| Compound | Space group | Case | Theory | Result |
|---|---|---|---|---|
| C$_{13}$H$_{20}$N$_2$O$_5$ | C2/c | - | HSE06 | calculated least direct gap 4.43 eV; calculated band gap with spin-orbit coupling 4.41 eV |
| tetragonal BiOCl | P4/nmm | carriers: electrons, per-atom: 0.1 | r2SCAN | superconducting temperature with 0.1 electrons per atom in r2SCAN 5.1 K; superconducting temperature by anisotropic theory with 0.1 electrons per atom in r2SCAN 5.7 K; electron-phonon coupling λ with 0.1 electrons per atom in r2SCAN 0.61; logarithmic mean energy of the phonons that couple with 0.1 electrons per atom in r2SCAN 20.2 meV |
| HfTa$_2$Fe$_3$ | P4/mmm | - | r2SCAN | interband ε2 (0.5 eV) 56; interband ε2 (0.75 eV) 45; interband ε2 (1 eV) 36; interband ε2 (1.25 eV) 33; interband ε2 (1.5 eV) 29; interband ε2 (2 eV) 23 |
| Ba$_2$AlSbO$_6$(311) slab | Fm$\bar{3}$m | top layer half a layer of Sb, then BaO$_3$, from the bulk band edges | HSE06 | surface ionization energy 6.12 eV |